First-principles data

According to PBEsol+D3, LaH2I (space group P-3m1) has a volume of the conventional unit cell (8 atoms) of 157.0 Å³ and a volume per atom of 19.63 Å³. According to hybrid DFT (HSE06), Ge1 O4 Zr1 (space group I4_1md) has a volume of the conventional unit cell of 265.2 Å³ and a number of atoms in the cell of 24. According to PET-MAD-S 1.6 (machine-learned potential), C2 Ge1 Si2 Sn3 (space group P1) has a volume of the conventional unit cell (8 atoms) of 154.6 Å³. At the PET-OMat-S (machine-learned potential) level, Al1 Cu2 Ge1 La2 (space group P-6m2) shows a volume of the conventional unit cell (Z = 1) of 137.2 Å³. According to PET-OMat-S+D3(BJ) (machine-learned potential), LiGaGe-type LiZnSb has a volume of the conventional unit cell of 117.3 Å³ and a number of atoms in the cell of 6. According to r²SCAN+rVV10, Co1 Rh1 Te6 Zr1 (space group Pm) has a volume of the conventional unit cell (Z = 8) of 1831 Å³. At the SevenNet-0 (machine-learned potential) level, Al1 Ga3 O8 Zn2 (space group R-3m) shows a volume of the conventional unit cell (hexagonal axes) of 442.8 Å³ and a number of formula units Z of 3. According to DFT-PBE, rutile HfO2 (space group P42/mnm) has a volume of the conventional unit cell (6 atoms) of 74.70 Å³. According to DFT (r2SCAN), Al7 Pb1 (space group P4/mmm) has a volume of the conventional unit cell (Z = 1) of 145.4 Å³. According to DFT-PBEsol, C1 N4 Zr2 (space group P-3m1) has a volume of the conventional unit cell (7 atoms) of 86.56 Å³. At the MACE-MPA-0 (machine-learned potential) level, Cu1 In1 O1 (space group Cmme) shows a volume of the conventional unit cell of 212.0 Å³, a number of formula units Z of 4 and a volume per atom of 17.67 Å³. At the SevenNet-l3i5 (machine-learned potential) level, BiPb2TaO6 (space group Fm-3m) shows a volume of the conventional unit cell (Z = 4) of 636.5 Å³. At the r²SCAN+rVV10 level, F3 Na1 Ra1 (space group I4/mcm) shows a volume of the conventional unit cell of 312.6 Å³ and a number of formula units Z of 4. According to GFN1-xTB (tight binding), Ge7C (space group Pmm2) has a volume of the conventional unit cell of 169.1 Å³, a number of atoms in the cell of 8 and a volume per atom of 21.13 Å³. According to DFT (r2SCAN), MgZrAs2 (space group P63mc) has a volume of the conventional unit cell (Z = 2) of 166.7 Å³. According to DFT (r2SCAN), La3 Rh1 Sn1 (space group Amm2) has a volume of the conventional unit cell of 616.6 Å³, a number of atoms in the cell of 20 and a volume per atom of 30.83 Å³.